DFT results

r2SCAN+rVV10 gives orthorhombic perovskite CaHfO$_{3}$ a net moment of 0.00 μB/formula unit.
rev-vdW-DF2 gives Na$_{3}$HS (space group Pm$\bar{3}$m) a net moment of 0.00 μB/formula unit.